First-principles data

orthorhombic Si$_{8}$C$_{7}$Ge (Pmm2), neutral Va$_{\mathrm{Si}}$ (site 4 of 6), 32-atom supercell | r²SCAN | average nearest-neighbor outward relaxation at the defect site 0.192 angstrom | largest host-atom relaxation distance 0.203 angstrom
tetragonal OF$_{2}$ (I4$_{1}$/amd), external pressure of 1 GPa | r2SCAN+D3(BJ) | lowest optical-branch frequency at the BZ center (negative for an imaginary mode) 18.27 cm⁻¹
orthorhombic Ca$_{2}$MgAs$_{2}$ (Cmc2$_{1}$), Li$_{\mathrm{Mg}}$, under the most favorable growth conditions for the defect | r2SCAN+rVV10 with HSE06 band edges | defect formation energy at mid-gap 0.17 eV
orthorhombic BeHF (I2$_{1}$2$_{1}$2$_{1}$), -2% equibiaxial strain in (100) | r²SCAN (remark: without LO-TO splitting) | top zone-centre optical mode 2059 cm⁻¹